DFT results

PET-OMat-S (machine-learned potential) gives HfTaNbN$_3$ in Imm2 a unit cell volume of 134.6 Å³ and a number of formula units Z of 2.

PET-MAD-S 1.6 (machine-learned potential) gives AlCu in P-1 a cell volume of 136.8 Å³, a number of atoms in the cell of 10 and a volume per atom of 13.68 Å³.